DFT results

Compound & Space group & Theory & Result \\
\hline
Ga$_{2}$ScB$_{3}$As$_{6}$ & P3m1, no. 156 & rev-vdW-DF2 & unit cell volume (12 atoms) 205.3 Å³ \\
Pd$_{2}$Al & Pnma, no. 62 & HSE06 hybrid DFT & cell volume (12 atoms) 172.4 Å³ \\
Cu$_{2}$GeO$_{3}$ & Imm2, no. 44 & r2SCAN meta-GGA & cell volume (Z = 2) 142.2 Å³ \\
TiGa$_{2}$Al & I4/mmm, no. 139 & WC & unit cell volume 122.9 Å³; number of formula units Z 2; volume per atom 15.36 Å³ \\
ScHSe & P$\bar{6}$m2, no. 187 & r2SCAN+rVV10 & volume of the conventional unit cell 41.28 Å³; number of formula units Z 1 \\
Sc$_{3}$Pt$_{2}$ & P$\bar{3}$m1, no. 164 & r2SCAN meta-GGA & conventional cell volume (5 atoms) 101.9 Å³ \\
(H$_{3}$O)K$_{3}$(HSO$_{4}$)$_{4}$ & P1, no. 1 & r2SCAN+rVV10 & unit cell volume (Z = 1) 374.8 Å³ \\
IrRh$_{2}$P$_{3}$I$_{5}$Cl & Cm, no. 8 & DFT-LDA & volume of the conventional unit cell (24 atoms) 569.4 Å³; volume per atom 23.73 Å³ \\
B2 CoGa & Pm-3m & WC & volume of the unit cell 23.35 Å³; number of atoms in the cell 2; volume per atom 11.68 Å³ \\
hexagonal sodium antimonide & - & PET-OMAD-S (machine-learned potential) & unit-cell volume (8 atoms) 231.2 Å³ \\
Sr$_{4}$In$_{2}$Au$_{6}$SnGe$_{7}$ & I$\bar{4}$2m, no. 121 & HSE06 hybrid DFT & volume of the unit cell 902.0 Å³; number of atoms in the cell 40 \\
Ac₃AgSnS₇ & No. 173 & HSE06 hybrid DFT & volume of the unit cell 717.8 Å³; number of atoms in the cell 24 \\
Sr2BrClI2 & Cm & rVV10 & cell volume V 478.8 Å³; number of atoms in the cell 12 \\
Bi$_{2}$SiTeO$_{8}$ & P$\bar{1}$, no. 2 & r2SCAN meta-GGA & cell volume 140.5 Å³; number of formula units Z 1 \\
ordered PbS$_{0.5}$Te$_{0.5}$ & P3m1, no. 156 & PET-OMat-S (machine-learned potential) & unit cell volume (4 atoms) 158.5 Å³; volume per atom 39.62 Å³ \\
LaCsSeTe & R3m, no. 160 & HSE06 hybrid DFT & cell volume V (hexagonal axes, 12 atoms) 477.6 Å³; volume per atom 39.80 Å³ \\
RuBi$_{4}$I$_{2}$ & I4/m, no. 87 & rev-vdW-DF2 & unit-cell volume (28 atoms) 959.0 Å³ \\
Li7CuO3(O2)4 & Cm & DFT (PBE) & unit cell volume 365.9 Å³; number of atoms in the cell 38 \\
Y$_{2}$Os$_{2}$Ge$_{2}$B & C2/m, no. 12 & r2SCAN meta-GGA & unit cell volume 251.9 Å³; number of atoms in the cell 14 \\
PdW2N3 & P-6m2 & r2SCAN meta-GGA & cell volume 66.36 Å³; number of atoms in the cell 6 \\
Ba$_{2}$Cu$_{2}$HfS$_{5}$ & C2/m, no. 12 & SOGGA & unit-cell volume (20 atoms) 417.9 Å³; volume per atom 20.89 Å³ \\
Ta8W & I4/mmm & r2SCAN meta-GGA & cell volume V 319.9 Å³; number of formula units Z 2 \\
In$_{4}$PAs$_{2}$Sb & P3m1, no. 156 & optB88-vdW & cell volume V 246.7 Å³; number of atoms in the cell 8; volume per atom 30.84 Å³ \\
ordered Ga$_{0.5}$Al$_{0.5}$N & R3m, no. 160 & DFT (PBEsol) & volume of the conventional unit cell (hexagonal axes) 131.3 Å³; number of atoms in the cell 12 \\
BaInGa & C2/m & r2SCAN meta-GGA & cell volume V (Z = 4) 350.5 Å³ \\
CsLuP$_{2}$S$_{6}$ & P$\bar{1}$, no. 2 & r2SCAN+rVV10 & volume of the unit cell (Z = 2) 529.4 Å³; volume per atom 26.47 Å³ \\
MnF3 & C2/m & HSE06 hybrid DFT & cell volume (Z = 2) 111.1 Å³ \\
Ba$_{4}$SrN$_{2}$S$_{2}$ & C2/m, no. 12 & r2SCAN meta-GGA & unit cell volume 522.9 Å³; number of formula units Z 2 \\
Rb$_{2}$ZnO$_{2}$ & Ibam, no. 72 & r2SCAN meta-GGA & unit cell volume 377.4 Å³; number of formula units Z 4 \\
La$_{3}$Cu$_{4}$Al$_{4}$ & I$\bar{4}$3m, no. 217 & DFT (PBEsol) & unit cell volume 437.4 Å³; number of atoms in the cell 22 \\
PdCuH & P4/mmm, no. 123 & r2SCAN meta-GGA & unit cell volume (Z = 1) 29.43 Å³ \\
PtIrGe2 & Pmc21 & r2SCAN+rVV10 & conventional cell volume 126.1 Å³; number of atoms in the cell 8 \\